Compound	Space group	Method	Result
Tl2TeCl6	Fm-3m	r2SCAN+rVV10	volume of the conventional unit cell 1001 Å³; number of atoms in the cell 36; volume per atom 27.80 Å³
WRu2Ni	P4/mmm	r2SCAN-L	volume of the conventional unit cell 54.18 Å³; number of formula units Z 1